Computed values

1. BrH2La [R-3m, no. 166]: HSE06+BSE (remark: doubtful) lowest direct exciton binding energy 0.540 eV, optical gap (lowest bright exciton) 3.178 eV, n(589 nm) with excitonic effects 2.329
2. Cr3MnTe8 [R-3m, no. 166]: r2SCAN+rVV10 elastic tensor component C11 67.0 GPa, elastic tensor component C12 22.4 GPa, elastic tensor component C13 22.0 GPa, elastic tensor component C33 44.5 GPa, elastic tensor component C44 5.6 GPa, elastic tensor component C14 -0.7 GPa